Simulation summary

PBEsol+DMFT predicts that Hf2VMo2 (R-3m) has an electronic heat capacity coefficient γ of 16.370 mJ/(mol K²).

r²SCAN predicts that MgAgSn2 (P4/mmm) has an energy above hull of 149 meV/atom, a cohesive energy of 2.74 eV/atom, a states at Fermi level of 0.33 per eV per atom, an unenhanced Sommerfeld coefficient of 3.12 mJ/(mol K²), a density of 6.83 g/cm³ and a formation energy with spin-orbit coupling of 0.037 eV/atom.

r²SCAN gives Y2Ag2Ge3 (Cmcm) an energy above hull of 42 meV/atom, a cohesive energy of 4.24 eV/atom, a states at Fermi level of 0.24 per eV per atom, an unenhanced Sommerfeld coefficient of 3.92 mJ/(mol K²) and a density of 7.14 g/cm³.

PBEsol+DMFT predicts that D022 NbAl3 (I4/mmm) has an electronic heat capacity coefficient γ of 1.536 mJ/(mol K²).

r2SCAN+U gives Sr3LaBiCu2HgO10 (P1) an energy above hull of 14 meV/atom, a states at Fermi level of 0.10 per eV per atom, an unenhanced Sommerfeld coefficient of 4.5 mJ/(mol K²), a density of 7.15 g/cm³ and a formation energy with spin-orbit coupling of -2.063 eV/atom.

r²SCAN predicts that YSc2Mg (P4/mmm) has an energy above hull of 68 meV/atom, a cohesive energy of 3.46 eV/atom, a states at Fermi level of 0.80 per eV per atom, an unenhanced Sommerfeld coefficient of 7.60 mJ/(mol K²) and a density of 3.20 g/cm³.

PBEsol+DMFT gives LaCoP (I41md) ((001) in-plane biaxial strain of +1.6%, no out-of-plane cell relaxation) an electronic heat capacity coefficient γ of 12.714 mJ/(mol K²).

r²SCAN gives LaSeF (P-6m2) a lowest optical phonon at the zone centre (negative if imaginary) of 124.0 cm⁻¹, a mean linear thermal expansion coefficient at 300 K of 11.46 10⁻⁶/K, a thermal expansion coefficient across the c axis at 300 K of 10.16 10⁻⁶/K, a thermal expansion coefficient along the c axis at 300 K of 14.06 10⁻⁶/K, a mean Grüneisen parameter at 300 K of 1.607 and a heat capacity at constant pressure at 300 K of 71.01 J/(mol K).

r²SCAN predicts that Zr-B-Si-P glass (20 at.% B, 15 at.% Si and 14 at.% P, balance Zr) (remark: a learned potential made the glass) has a states at Fermi level of 0.48 per eV per atom and a bare Sommerfeld coefficient of 1.3 ×10⁻⁴ k_B/K per atom.

PBEsol+DMFT gives a 2D form of CoTeBr (Pmmn) (1L nanosheet) an electronic heat capacity coefficient γ of 3.147 mJ/(mol K²).

PBEsol+DMFT predicts that A15 Ti3Pt (at 3 gigapascals) has an electronic heat capacity coefficient γ of 15.128 mJ/(mol K²).

r²SCAN predicts that SrCa3Ag4 (Pmm2) has an energy above hull of 9 meV/atom, a cohesive energy of 2.73 eV/atom, a states at Fermi level of 0.61 per eV per atom, an unenhanced Sommerfeld coefficient of 11.44 mJ/(mol K²) and a density of 4.74 g/cm³.